| Compound | Symmetry | Case | Functional | Result |
|---|---|---|---|---|
| Ag2CuVTe4 (silver copper vanadium telluride) | P-42m, no. 111 | neutral antisite copper on the silver sublattice (Cu_Ag), 32-site supercell | GGA-PBEsol | calculated max. energy gap near EF 0.400 eV; calculated gap between the highest occupied and lowest unoccupied levels 0.400 eV |
| V4CoIr4 | I4/mmm | - | r²SCAN | density of states at the Fermi level 0.72 per eV per atom |